Simulation summary

Zr-Fe-Ru compound Zr2Fe3Ru (space group P63/mmc) | r²SCAN | interband ε2 (3 eV) 18 | interband ε2 (5 eV) 11
Zr-Ni-Rh-Ga compound Zr3Ni2RhGa3 (space group P-62m) | r²SCAN | interband ε2 (0.5 eV) 48 | interband ε2 (0.75 eV) 29 | interband ε2 (1 eV) 15 | interband ε2 (1.25 eV) 18 | interband ε2 (1.5 eV) 23 | interband ε2 (2 eV) 23